compound	space group	case	theory	remark	result	expt.
BaMg2Ga	Cmcm	-	r²SCAN	-	stiffness coefficient c11 65.8 GPa; stiffness coefficient c12 20.0 GPa; stiffness coefficient c13 20.8 GPa; stiffness coefficient c22 48.1 GPa; stiffness coefficient c23 9.6 GPa; stiffness coefficient c33 56.1 GPa	-
Sr6Ga5N	R-3c	-	r²SCAN	-	g(E_F) 0.59 per eV per atom	-
TaNi6In	P4/mmm	-	r²SCAN	-	Fermi-level density of states g(E_F) in the presence of SOC 0.13 per eV per atom	-
Cs2LiVCl6	P-3m1	-	r²SCAN+U+rVV10	-	⟨V_Bader⟩(Cs) 36.0 Å3; ⟨V_Bader⟩(Li) 3.4 Å3; ⟨V_Bader⟩(V) 9.2 Å3; ⟨V_Bader⟩(Cl) 29.9 Å3	-
ordered Cd0.75Zn0.25S	P-43m	-	r²SCAN	-	rms atomic displacement of cadmium per Cartesian direction at 298 K 0.128 angstrom; rms atomic displacement of zinc per Cartesian direction at 298 K 0.120 angstrom; rms atomic displacement of sulfur per Cartesian direction at 298 K 0.112 angstrom	-
BaLa2FeS5	I4/mcm	(102)-oriented surface, La-terminated, with S beneath	r²SCAN	-	isotropic surface stress f (tensile positive) 0.2 N/m	-
RbLa2TlSe4	P-6m2	-	revPBE0	-	calculated minimum direct energy gap 3.945 eV	-
Ti4Pt2SiGe3	Amm2	-	GGA-PBEsol	-	average volume per atom 15.2 Å³/atom	-
Mg3Nb2O8	C2/m	(021)-oriented surface	r²SCAN	-	surface energy γ 1.10 J/m²	-
Ca4HfN4	P-1	-	r²SCAN	-	ion-clamped dielectric constant 5.39; ε_0 − ε_∞ 8.32; refractive index n 2.32; birefringence δ 0.043; sub-bandgap reflectance 0.158; electronic polarisability 21.4 Å³ per formula unit	-
ScB2C2	Pbam	-	r²SCAN	-	mean atomic volume V_at (T = 300 K) 9.34 Å³/atom; crystal density (300 K) 3.22 g/cm^3; static bulk modulus B_0 174 GPa; K(T = 0 K) 169 GPa	density 3.35 g/cm³ (from unit cell)
Au5Sn	P-1	-	r²SCAN	-	ħω_p 7.11 eV; RMS Fermi velocity 10.6 ×10⁵ m/s; interconnect figure of merit ρλ 10.7 ×10⁻¹⁶ Ω m²; smallest principal plasma frequency 6.39 eV; largest principal plasma frequency 7.56 eV; ρλ product along the best axis 9.76 ×10⁻¹⁶ Ω m²	-
tungsten trioxide (WO3)	P63cm	-	r²SCAN	-	ordinary refractive index 2.197; refractive index n_c (E ∥ c) 2.137	WO3 (P21/c): refractive index 2.5 (single crystal, 298 K, mean of principal indices, modified Chaulnes method), refractive index 2.3
Ca2Zn2Sn	Cmmm	-	r²SCAN	-	λ at the reflectance dip 420 nm; dip reflectance 40 %	-
YNiZn2	Cmcm	-	r²SCAN	-	volume-normalized absorption cross section of a small nanosphere in water (400–700 nm) 24 μm²/μm³; volume-normalized absorption cross section of a small nanosphere in water (700–1350 nm) 4.6 μm²/μm³	-
BaAlSi	P63/mmc	-	r²SCAN	-	ħω_p 3.31 eV; RMS Fermi velocity 5.03 ×10⁵ m/s; interconnect figure of merit ρλ 23.1 ×10⁻¹⁶ Ω m²; smallest principal plasma frequency 2.09 eV; largest principal plasma frequency 3.77 eV; ρλ product along the best axis 17.9 ×10⁻¹⁶ Ω m²	-
CaTiIr	P4/nmm	-	r²SCAN	-	Im ε_inter at ħω = 0.5 eV 25; Im ε_inter at ħω = 0.75 eV 15; Im ε_inter at ħω = 1 eV 15; Im ε_inter at ħω = 1.25 eV 24; Im ε_inter at ħω = 1.5 eV 24; Im ε_inter at ħω = 2 eV 12	-
SrPtIn	Pnma	-	r²SCAN	-	vibrational Helmholtz energy A_vib at 50 K 17 meV per atom; vibrational Helmholtz energy A_vib at 100 K 10 meV per atom; vibrational Helmholtz energy A_vib at 200 K -20 meV per atom; vibrational Helmholtz energy A_vib at 298 K -61 meV per atom; vibrational Helmholtz energy A_vib at 600 K -232 meV per atom; vibrational Helmholtz energy A_vib at 1000 K -520 meV per atom	-
amorphous Si0.66Sr0.26B0.08O0.73N0.647	-	-	r²SCAN	a learned potential made the glass	ε_s 8.227	-
Mg4Al	Immm	(001)-oriented surface, Mg-terminated, with Mg and Al beneath	r²SCAN	-	work function φ 3.55 eV	-
Sc2Mn3Cu9Sb7	P-6	(11-20) surface	r²SCAN	-	surface energy γ 0.56 J/m²	-
LaNiRh2Ga4	R-3m	-	r²SCAN	-	ħω_p 4.50 eV; RMS Fermi velocity 5.41 ×10⁵ m/s; interconnect figure of merit ρλ 14.7 ×10⁻¹⁶ Ω m²; smallest principal plasma frequency 2.68 eV; largest principal plasma frequency 5.17 eV; ρλ product along the best axis 11.8 ×10⁻¹⁶ Ω m²	-
C14H12ClIN2O3	P-1	-	r²SCAN+rVV10	-	d_NN(H–N) 1.03 angstrom; d_NN(H–O) 1.04 angstrom; d_NN(C–H) 1.08 angstrom; d_NN(C–O) 1.22 angstrom; d_NN(C–N) 1.33 angstrom; minimum C–C interatomic distance 1.38 angstrom	-
LaPd	Cmcm	-	r²SCAN	-	CIE L* 75; a* coordinate in CIELAB color space -2; colour coordinate b* 9; C* value in CIELAB color space 9	-